Computed values

At the r2SCAN level, Ba2AgTaO6 [Fm-3m, cubic] shows a volume of the unit cell (Z = 4) of 569.2 Å³.

At the r2SCAN level, BaGd2PdO5 [P4/mbm, tetragonal] shows a volume of the unit cell of 256.9 Å³, a number of atoms in the cell of 18 and a volume per atom of 14.27 Å³.

According to r2SCAN+U, Ba4LaTi5O15 [C2/m, monoclinic] has a volume of the unit cell of 633.0 Å³ and a number of formula units Z of 2.

At the r2SCAN+rVV10 level, CsSrBr3 [P4/mbm, tetragonal] shows a volume of the unit cell of 399.5 Å³ and a number of atoms in the cell of 10.

According to LDA, HfSiC2 [P3m1, trigonal] has a volume of the unit cell (4 atoms) of 50.94 Å³ and a volume per atom of 12.73 Å³.

According to HSE06, MnSi2 [P4/mmm] has a volume of the unit cell of 38.14 Å³ and a number of atoms in the cell of 3.

According to r2SCAN, Na2BaHfF8 [P2/m, monoclinic] has a volume of the unit cell of 188.8 Å³ and a number of formula units Z of 1.

At the r2SCAN+D3(BJ) level, Xe [Im-3m, cubic] shows a volume of the unit cell (2 atoms) of 125.8 Å³.

At the r2SCAN+SOC level, TaWV2P4 [Fmm2] shows a volume of the unit cell (Z = 4) of 454.4 Å³.

According to PBEsol, PdNi2Al3 [P4/mmm, tetragonal] has a volume of the unit cell of 75.13 Å³ and a number of formula units Z of 1.

According to HSE12, SrIr5 [P6/mmm, hexagonal] has a volume of the unit cell (6 atoms) of 105.0 Å³ and a volume per atom of 17.50 Å³.

At the HSE06 level, BaRh2GeP [Fmm2, orthorhombic] shows a volume of the unit cell (Z = 4) of 411.9 Å³ and a volume per atom of 20.59 Å³.

According to MACE-MPA-0 (machine-learned potential), Nb3Ni8 [C2/m, monoclinic] has a volume of the unit cell (22 atoms) of 281.0 Å³.

According to r2SCAN, PaPuN2Se [I4mm, tetragonal] has a volume of the unit cell (10 atoms) of 185.2 Å³.

At the PBEsol level, MnFe2Pt9 [P4/mmm, tetragonal] (remark: not the ground state) shows a volume of the unit cell (Z = 1) of 173.1 Å³.

According to r2SCAN, garnet-type Sr3Y2Ge3O12 has a volume of the unit cell (Z = 8) of 2254 Å³ and a volume per atom of 14.09 Å³.

At the SevenNet-0 (machine-learned potential) level, Pb2ZrHfO6 [P4/mmm] shows a volume of the unit cell (10 atoms) of 146.3 Å³ and a volume per atom of 14.63 Å³.

According to r2SCAN, BaSr6Ta4V2O21 [C2, monoclinic] has a volume of the unit cell of 881.3 Å³ and a number of atoms in the cell of 68.

At the PBEsol level, Sr2HfZrN4 [C2/m, monoclinic] shows a volume of the unit cell of 226.0 Å³ and a number of formula units Z of 2.

According to r2SCAN, Y2AlN [Cmcm, orthorhombic] has a volume of the unit cell (Z = 4) of 310.6 Å³.

According to r2SCAN, PuMgSnH [P4/nmm] has a volume of the unit cell of 158.9 Å³, a number of atoms in the cell of 8 and a volume per atom of 19.86 Å³.

According to r2SCAN, MnCo2Al8 [Cmmm, orthorhombic] has a volume of the unit cell of 358.8 Å³ and a number of atoms in the cell of 22.

According to r2SCAN, Cu2ScAlO4 [C2/c, monoclinic] has a volume of the unit cell (Z = 4) of 360.0 Å³.

At the r2SCAN level, LaAsP4 [P21/m, monoclinic] shows a volume of the unit cell of 276.8 Å³, a number of atoms in the cell of 12 and a volume per atom of 23.07 Å³.